- SiO2(100) [I-42d] on BaSnF6(01-12): r2SCAN+rVV10 with HSE06 band edges valence band discontinuity ΔEv (positive if higher in SiO2) 0.88 eV, conduction band discontinuity ΔEc (positive if higher in SiO2) 0.95 eV
- I41/a ZrGeO4(001) on Aea2 Si2CN4(100): r2SCAN+rVV10 with HSE06 band edges valence band discontinuity ΔEv (positive if higher in ZrGeO4) -1.74 eV, conduction band discontinuity ΔEc (positive if higher in ZrGeO4) -1.69 eV
- I4/mmm Na2HgO2(001) on I-42d CuBSe2(103): r2SCAN+rVV10 with HSE06 band edges valence band discontinuity ΔEv (positive if higher in Na2HgO2) -0.50 eV, conduction band discontinuity ΔEc (positive if higher in Na2HgO2) -0.05 eV
- TiPtGe(110) on BaZrO3(110): r2SCAN+rVV10 with HSE06 band edges valence band discontinuity ΔEv (positive if higher in TiPtGe) 3.33 eV, conduction band discontinuity ΔEc (positive if higher in TiPtGe) 0.158 eV
- KCl(100) on Mg2SiO4(010): r2SCAN+rVV10 with HSE06 band edges valence band discontinuity ΔEv (positive if higher in KCl) 0.48 eV, conduction band discontinuity ΔEc (positive if higher in KCl) 0.29 eV
- AgGaS2(103) on AgGaSe2(103): r2SCAN+rVV10 (remark: not checked against measurements) valence band discontinuity ΔEv (positive if higher in AgGaS2) -0.35 eV, conduction band discontinuity ΔEc (positive if higher in AgGaS2) 0.41 eV
- InGaP2(112) [zincblende (110)] on GdTaO4(001): r2SCAN+rVV10 with HSE06 band edges (remark: 4f levels left out) valence band discontinuity ΔEv (positive if higher in InGaP2) 3.55 eV, conduction band discontinuity ΔEc (positive if higher in InGaP2) -0.27 eV
- t-ZrO2(101) on Ca4P2O(110): r2SCAN+rVV10 with HSE06 band edges valence band discontinuity ΔEv (positive if higher in ZrO2) -4.50 eV, conduction band discontinuity ΔEc (positive if higher in ZrO2) -0.847 eV
- I4/m Ba2CaWO6(110) on Fm-3m SrS(100): r2SCAN+rVV10 with HSE06 band edges valence band discontinuity ΔEv (positive if higher in Ba2CaWO6) -2.07 eV, conduction band discontinuity ΔEc (positive if higher in Ba2CaWO6) -1.24 eV
- NaCl(110) on cubic CdSe(110), lattice match 2: r2SCAN+rVV10 with HSE06 band edges valence band discontinuity ΔEv (positive if higher in NaCl) -2.20 eV, conduction band discontinuity ΔEc (positive if higher in NaCl) 3.10 eV
- R-3c GaBO3(10-14) on Pm-3m RbHgF3(100): r2SCAN+rVV10 with HSE06 band edges valence band discontinuity ΔEv (positive if higher in GaBO3) -1.69 eV, conduction band discontinuity ΔEc (positive if higher in GaBO3) 2.39 eV
- cubic CdS(110) on InAs(110): r2SCAN+rVV10 with HSE06 band edges valence band discontinuity ΔEv (positive if higher in CdS) -1.31 eV
- ScTaO4(010) on PbTe(111): r2SCAN+rVV10 with HSE06 band edges valence band discontinuity ΔEv (positive if higher in ScTaO4) -3.34 eV
- Dy2O2Te(101) on WSe2(0001): r2SCAN+rVV10 with HSE06 band edges (remark: 4f levels left out) valence band discontinuity ΔEv (positive if higher in Dy2O2Te) 0.751 eV, conduction band discontinuity ΔEc (positive if higher in Dy2O2Te) 1.00 eV
- I4/mmm Sr2TiO4(001) on P-43m Cu3VSe4(100): r2SCAN+rVV10 with HSE06 band edges valence band discontinuity ΔEv (positive if higher in Sr2TiO4) -0.882 eV, conduction band discontinuity ΔEc (positive if higher in Sr2TiO4) 0.955 eV
- FeP2(010) on AlAsO4(01-12): r2SCAN+rVV10 with HSE06 band edges valence band discontinuity ΔEv (positive if higher in FeP2) 2.95 eV, conduction band discontinuity ΔEc (positive if higher in FeP2) -1.67 eV
- BaBr2(100) on AlF3(01-12): r2SCAN+rVV10 with HSE06 band edges valence band discontinuity ΔEv (positive if higher in BaBr2) 3.98 eV, conduction band discontinuity ΔEc (positive if higher in BaBr2) -1.57 eV
- PrSF(001) on SrS2(112): r2SCAN+rVV10 with HSE06 band edges (remark: 4f levels left out) valence band discontinuity ΔEv (positive if higher in PrSF) -1.85 eV, conduction band discontinuity ΔEc (positive if higher in PrSF) -2.14 eV
- BaWO4(101) on SnO2(101): r2SCAN+rVV10 with HSE06 band edges valence band discontinuity ΔEv (positive if higher in BaWO4) -0.33 eV, conduction band discontinuity ΔEc (positive if higher in BaWO4) 3.03 eV
- Sb2Se3(100) on As2Te3(001): r2SCAN+rVV10 with HSE06 band edges valence band discontinuity ΔEv (positive if higher in Sb2Se3) -0.72 eV, conduction band discontinuity ΔEc (positive if higher in Sb2Se3) -0.04 eV
- BaCu2O2(100) on Li2O(111): r2SCAN+rVV10 with HSE06 band edges valence band discontinuity ΔEv (positive if higher in BaCu2O2) 1.02 eV, conduction band discontinuity ΔEc (positive if higher in BaCu2O2) -3.06 eV
- CuInTe2(110) on ZnTe(110): r2SCAN+rVV10 valence band discontinuity ΔEv (positive if higher in CuInTe2) 0.53 eV
- F-43m InSb(110) on P-4m2 InGaSb2(100) [zincblende (110)], fit 3: r2SCAN+rVV10 (remark: this method missed its lab check) valence band discontinuity ΔEv (positive if higher in InSb) -0.07 eV, conduction band discontinuity ΔEc (positive if higher in InSb) -0.04 eV
- CaF2(110) on AlInP2(100) [zincblende (110)]: r2SCAN+rVV10 with HSE06 band edges valence band discontinuity ΔEv (positive if higher in CaF2) -5.37 eV, conduction band discontinuity ΔEc (positive if higher in CaF2) 1.93 eV
- TiS2(0001) on TbNiSb(110): r2SCAN+rVV10 with HSE06 band edges (remark: 4f levels left out) valence band discontinuity ΔEv (positive if higher in TiS2) -0.15 eV, conduction band discontinuity ΔEc (positive if higher in TiS2) 0.01 eV
- I-42d AgGaTe2(101) on F-43m GaP(110): r2SCAN+rVV10 with HSE06 band edges valence band discontinuity ΔEv (positive if higher in AgGaTe2) 0.328 eV, conduction band discontinuity ΔEc (positive if higher in AgGaTe2) -0.826 eV
- ZnTiO3(0001) on WSe2(0001): r2SCAN+rVV10 with HSE06 band edges valence band discontinuity ΔEv (positive if higher in ZnTiO3) -1.68 eV, conduction band discontinuity ΔEc (positive if higher in ZnTiO3) 1.67 eV
- ZnWO4(110) on BaSnO3(110): r2SCAN+rVV10 with HSE06 band edges valence band discontinuity ΔEv (positive if higher in ZnWO4) -0.289 eV, conduction band discontinuity ΔEc (positive if higher in ZnWO4) 1.47 eV
- TlAgTe(001) on cubic BN(111)B: r2SCAN+rVV10 with HSE06 band edges valence band discontinuity ΔEv (positive if higher in TlAgTe) 1.40 eV, conduction band discontinuity ΔEc (positive if higher in TlAgTe) -3.51 eV
- Si(100) on BaWO4(001): r2SCAN+rVV10 with HSE06 band edges valence band discontinuity ΔEv (positive if higher in Si) 4.31 eV, conduction band discontinuity ΔEc (positive if higher in Si) -0.79 eV
- KF(100) on RbYS2(11-20), lattice match 2: r2SCAN+rVV10 with HSE06 band edges valence band discontinuity ΔEv (positive if higher in KF) -4.46 eV, conduction band discontinuity ΔEc (positive if higher in KF) 0.715 eV
- La2SiO5(100) on CsBr(110): r2SCAN+rVV10 with HSE06 band edges valence band discontinuity ΔEv (positive if higher in La2SiO5) -0.04 eV, conduction band discontinuity ΔEc (positive if higher in La2SiO5) 0.64 eV